First-principles data

Q: What does dielectric-dependent PBE0 give for the a-Ti$_{0.7}$Ga$_{0.3}$O$_{1.85}$/MoTe$_{2}$ monolayer heterojunction (remark: a learned potential made the glass; this method failed its lab check)?
A: The calculated insulator bandgap E$_{g}$ is 5.020 eV.

Q: What does dielectric-dependent PBE0 give for the a-Ti$_{0.8}$Hf$_{0.2}$O$_{1.45}$N$_{0.36}$/GaN heterojunction (remark: a learned potential made the glass)?
A: The calculated insulator bandgap E$_{g}$ is 3.816 eV.